First-principles data

tetragonal K2NaPO4 [#82], fixed K2NaSbO4 cell / DFT-PBEsol / mean nearest-neighbour distance 2.027 Å / P-site bond length averaged over the 4 nearest neighbours 1.572 Å
monoclinic HfO2 [P21/c], +4.5% shear strain between [010] and [001] / hybrid DFT (HSE06) / mean nearest-neighbour distance 2.057 Å / min. O–1NN distance 2.021 Å / first-shell O bond distance (max.) 2.301 Å
RbTlS [P3m1], (11-20) surface, 6.4 Å film / hybrid DFT (HSE06) / mean nearest-neighbour distance 2.858 Å / z_max − z_min of the slab's atomic positions 4.773 Å / shortest interatomic distance 2.624 Å
tetragonal La2Pt5Si2 [#123], fixed Y2Pt5Si2 cell / DFT-PBEsol / mean nearest-neighbour distance 2.574 Å / average distance from the La site to its first coordination shell 3.047 Å
Al5PAs4 [Imm2], on the lattice of Ga5PAs4 / DFT (r2SCAN) / mean nearest-neighbour distance 2.418 Å / Al-site bond length averaged over the 4 nearest neighbours 2.435 Å
(110)-oriented tetragonal Ru2PtCuAl2 surface [#123], d_slab = 6.4 Å / DFT (r2SCAN) / mean nearest-neighbour distance 2.529 Å / z_max − z_min of the slab's atomic positions 4.379 Å / shortest interatomic distance 2.470 Å
(010)-oriented orthorhombic FePd5 surface [#65], d_slab = 22.9 Å / DFT-PBEsol / mean nearest-neighbour distance 2.662 Å / z_max − z_min of the slab's atomic positions 20.85 Å / shortest interatomic distance 2.624 Å
Cu6InSn2 [C2/m], on the lattice of Au6InSn2 / DFT-PBEsol / mean nearest-neighbour distance 2.567 Å / average distance from the Cu site to its first coordination shell 2.846 Å
BaFeCoP2 [I-4m2], (100) surface, 5.6 Å film / DFT-PBEsol / mean nearest-neighbour distance 2.362 Å / z_max − z_min of the slab's atomic positions 4.098 Å / shortest interatomic distance 2.110 Å
GaAl3N4 [P3m1], +1.5% uniaxial strain along [0001], other dimensions held / DFT (r2SCAN) / mean nearest-neighbour distance 1.907 Å / min. Al–1NN distance 1.901 Å / first-shell Al bond distance (max.) 1.912 Å
(100)-oriented orthorhombic V3Ru5 surface [#55], d_slab = 5.2 Å / DFT (r2SCAN) / mean nearest-neighbour distance 2.379 Å / z_max − z_min of the slab's atomic positions 4.037 Å / shortest interatomic distance 2.272 Å
SiGe [P21], -3% uniaxial strain along [100], other dimensions held / DFT (r2SCAN) / mean nearest-neighbour distance 2.381 Å / min. Ge–1NN distance 2.373 Å / first-shell Ge bond distance (max.) 2.463 Å
monoclinic C5OsSe5 [#15], fixed C5FeSe5 cell / r2SCAN+rVV10 / mean nearest-neighbour distance 1.704 Å / Os-site bond length averaged over the 5 nearest neighbours 1.926 Å
rhombohedral CsBa2O6I [#146] / DFT-PBEsol (remark: doubtful) / mean nearest-neighbour distance 2.141 Å / unit cell dimension a 6.173 Å / lattice constant c 18.12 Å
AuAgF6 [P312] / DFT (r2SCAN) (remark: doubtful) / mean nearest-neighbour distance 2.000 Å
monoclinic Y2H2O2SeS [#6], fixed In2H2O2SeS cell / DFT (r2SCAN) / mean nearest-neighbour distance 1.615 Å / Y-site bond length averaged over the 3 nearest neighbours 2.302 Å
(100)-oriented tetragonal NbRhPtCu surface [#119], d_slab = 3.9 Å / DFT (r2SCAN) / mean nearest-neighbour distance 2.552 Å / z_max − z_min of the slab's atomic positions 2.635 Å / shortest interatomic distance 2.434 Å
Mg2V2O7 [C2/m], on the lattice of Cd2V2O7 / DFT (r2SCAN) / mean nearest-neighbour distance 1.807 Å / Mg-site bond length averaged over the 6 nearest neighbours 2.277 Å
tetragonal ZrS [#129], +2% (001) biaxial strain, out-of-plane dimension fixed / DFT (r2SCAN) / mean nearest-neighbour distance 2.663 Å / min. S–1NN distance 2.663 Å / first-shell S bond distance (max.) 2.875 Å
(010)-oriented monoclinic AgCuAl surface [#11], d_slab = 6.6 Å / DFT (r2SCAN) / mean nearest-neighbour distance 2.630 Å / z_max − z_min of the slab's atomic positions 4.640 Å / shortest interatomic distance 2.562 Å
AuAg2Sn3 [P63/mmc], on the lattice of AuCu2Sn3 / DFT (r2SCAN) / mean nearest-neighbour distance 2.672 Å / Ag-site bond length averaged over the 8 nearest neighbours 2.721 Å